Simulation summary

At the r2SCAN level, IrPr2K2O7 in #167 shows a net magnetic moment excluding 4f moments of 0.00 μB per formula unit.

According to r2SCAN+U, USmBa2O6 in #87 has a net magnetic moment excluding 4f moments of 0.00 μB per formula unit.

According to r2SCAN+rVV10, PaTm2Tl2S6 in #12 has a net magnetic moment excluding 4f moments of 1 μB per formula unit and a magnetic polarization J with 4f moments omitted of 0.038 T.

According to r2SCAN, Cu9Mn3Nd2P7 in #174 has a net magnetic moment excluding 4f moments of 4.8 μB per formula unit, a magnetic polarization J with 4f moments omitted of 0.18 T and a percentage spin polarisation at EF without 4f moments of 3.

According to r2SCAN+rVV10, CoDy5Sb2 in #62 has a net magnetic moment excluding 4f moments of 0.00 μB per formula unit.

At the r2SCAN level, Er2CuS2O14Te2 in #2 shows a net magnetic moment excluding 4f moments of 0.00 μB per formula unit.